Simulation summary

crystal & symmetry & theory & remark & result \\
\hline
K3La2ThS6 & C2/m & r2SCAN+rVV10 & - & cell volume V (24 atoms) 670.1 Å³ \\
CdCsSe3Y & Cmcm & GGA-PBEsol & - & cell volume V (24 atoms) 734.5 Å³ \\
IrLaSi & P213 & r²SCAN & - & cell volume V (12 atoms) 263.4 Å³ \\
NaLiS3 & Cmc21 & MACE-MPA-0 (machine-learned potential) & - & cell volume V 435.6 Å³; number of formula units Z 4 \\
FePd3 & P4/mmm & EAM (force field) & not the ground state & cell volume V 56.03 Å³; number of formula units Z 1 \\
GeNi4Si3 & R3 & GGA-PBE & - & cell volume V (hexagonal axes, 24 atoms) 287.5 Å³ \\
Au3SbSr4 & I4/mmm & HSE12s+SOC & - & cell volume V (16 atoms) 473.3 Å³; volume per atom 29.58 Å³ \\
AlMn2Ni3S8 & R-3m & PET-OMat-S (machine-learned potential) & - & cell volume V (hexagonal axes) 693.9 Å³; number of formula units Z 3 \\
LiCu3Ti5O6 & I4mm & r²SCAN & - & cell volume V 298.8 Å³; number of atoms in the cell 30 \\
WTaC2 & P-6 & GGA-PBEsol & - & cell volume V 136.7 Å³; number of atoms in the cell 12 \\
AlGa3InN8Y3 & C222 & SevenNet-l3i5+D3(BJ) (machine-learned potential) & - & cell volume V 378.0 Å³; number of formula units Z 2 \\
AlBiInP & Pmc21 & GGA-PBEsol & - & cell volume V 223.9 Å³; number of formula units Z 2 \\
CaMoO6Ra2 & Fm-3m & GGA-PBEsol & - & cell volume V 598.4 Å³; number of atoms in the cell 40 \\
C12H22N4 & P-1 & r2SCAN+rVV10 & - & cell volume V 286.5 Å³; number of atoms in the cell 38 \\
GeRe & P213 & r²SCAN & - & cell volume V (Z = 4) 117.7 Å³ \\
HfNiRu2Zr2 & I4mm & SevenNet-l3i5 (machine-learned potential) & - & cell volume V 413.4 Å³; number of atoms in the cell 24 \\
Au2Ga2Zn & P-3m1 & r²SCAN & - & cell volume V 89.19 Å³; number of atoms in the cell 5 \\
GeTa & I41md & SevenNet-l3i5 (machine-learned potential) & doubtful: it relaxed to a cell whose proportions differ from the given one's by over 8% & cell volume V 142.6 Å³; number of atoms in the cell 8 \\
IrNi9Zn2 & P4/mmm & r²SCAN & - & cell volume V 134.5 Å³; number of formula units Z 1 \\
IrO4Ru & Cmmm & SevenNet-l3i5 (machine-learned potential) & - & cell volume V (Z = 2) 131.4 Å³; volume per atom 10.95 Å³ \\
Al3PdSi2Zr3 & P-62m & r²SCAN & - & cell volume V 152.6 Å³; number of atoms in the cell 9; volume per atom 16.96 Å³ \\
AlBCaO4 & Pnma & r²SCAN & - & cell volume V (Z = 4) 285.9 Å³; volume per atom 10.21 Å³ \\
Pb7In16TiO40 & Fmm2 & r²SCAN & - & cell volume V (Z = 4) 3779 Å³ \\
Ti2PoO6 & P-31m & HSE & - & cell volume V 106.1 Å³; number of formula units Z 1; volume per atom 11.79 Å³ \\
Sn3Se4Te2 & P3m1 & r2SCAN+D3(BJ) & - & cell volume V 254.8 Å³; number of atoms in the cell 9 \\
chalcopyrite zinc germanium diarsenide & - & GGA-PBEsol & - & cell volume V 358.9 Å³; number of formula units Z 4; volume per atom 22.43 Å³ \\
Mg2N3Ta & Cmc21 & PBE0 & - & cell volume V 315.8 Å³; number of atoms in the cell 24 \\
GaI4In2Rb & P2/m & GAM & - & cell volume V (Z = 1) 384.4 Å³ \\
AlCo8NbTa2 & C2/m & GGA-PBE & - & cell volume V 295.4 Å³; number of formula units Z 2 \\
Nb3S6V & P6322 & r2SCAN+rVV10 & - & cell volume V 351.2 Å³; number of formula units Z 2 \\
Cd5S4Se & Cm & WC & - & cell volume V (20 atoms) 511.6 Å³; volume per atom 25.58 Å³ \\
Pd6Pt3V & Pm & r²SCAN & - & cell volume V (10 atoms) 148.1 Å³ \\